With r2SCAN, we obtain for Au2Pt4Si7 (C2/m) a mean interband ε2 from 800 to 2500 nm of 28.
Calculations on As4RhSi4 (P1) with r2SCAN yield a mean interband ε2 from 800 to 2500 nm of 13.
Calculations on Cu2PaSn (P6_3/mmc) with r2SCAN yield a mean interband ε2 from 800 to 2500 nm of 35.
Calculations on As3CuLa2Ni4 (P-4m2) with r2SCAN yield a mean interband ε2 from 800 to 2500 nm of 29.
Calculations on PtCu2Au (P4/mmm) with r2SCAN yield a mean interband ε2 from 800 to 2500 nm of 24.
Calculations on Ni9Ta2Zn (P4/mmm) with r2SCAN yield a mean interband ε2 from 800 to 2500 nm of 42.
With r2SCAN, we obtain for Sc3Pt4Si4 (Immm) a mean interband ε2 from 800 to 2500 nm of 13.
With r2SCAN, we obtain for NbV3W4 (P4/mmm) a mean interband ε2 from 800 to 2500 nm of 29.
With r2SCAN, we obtain for Eu2Ge3Li (Pnnm) a mean interband ε2 from 800 to 2500 nm of 15.
With r2SCAN, we obtain for Ca2PPd2 (C2/c) a mean interband ε2 from 800 to 2500 nm of 22.
With r2SCAN, we obtain for Al2GaPd8 (C2/m) a mean interband ε2 from 800 to 2500 nm of 33.
Calculations on Hf4NO (P2_1/c) with r2SCAN yield a mean interband ε2 from 800 to 2500 nm of 27.
Calculations on Ca2MgAg3 (P-3m1) with r2SCAN yield a mean interband ε2 from 800 to 2500 nm of 38.
Calculations on Ca2Ir2Si2C (C2/m) with r2SCAN yield a mean interband ε2 from 800 to 2500 nm of 23.
With r2SCAN, we obtain for Mn5Rh3 (Cmmm) a mean interband ε2 from 800 to 2500 nm of 36.
Calculations on B2CaRu2 (I4/mmm) with r2SCAN yield a mean interband ε2 from 800 to 2500 nm of 12.